{"compound": "K2MgSnI6", "space_group": "R3", "method": "r2SCAN+rVV10", "density [g/cm³]": 4.02, "energy above competing phases [meV/atom]": 51, "cohesive energy [eV/atom]": 2.74}